First-principles data

Calculations on Pd3S2 (R32) with PBEsol+DMFT yield a largest screened d-shell local moment in the paramagnetic phase of 0.038 μB, a largest unscreened (instantaneous) d-shell local moment of 0.860 μB and an effective mass enhancement of 1.098.
Calculations on MnTa$_{2}$ (I4/mmm, no. 139) with PBEsol+DMFT yield a largest screened d-shell local moment in the paramagnetic phase of 0.019 μB, a largest unscreened (instantaneous) d-shell local moment of 1.789 μB and an effective mass enhancement of 1.129.
With PBEsol+DMFT, we obtain for Al$_{2}$AuNb (P4/mmm, no. 123) ((100) biaxial strain, ε = +1%) a largest screened d-shell local moment in the paramagnetic phase of 0.111 μB, a largest unscreened (instantaneous) d-shell local moment of 1.728 μB and an effective mass enhancement of 1.101.
Calculations on Ti2FeIr2PdZnGa (I212121) (-1.2% uniaxial strain along [100]) with PBEsol+DMFT yield a largest screened d-shell local moment in the paramagnetic phase of 0.440 μB, a largest unscreened (instantaneous) d-shell local moment of 1.759 μB and an effective mass enhancement of 1.452.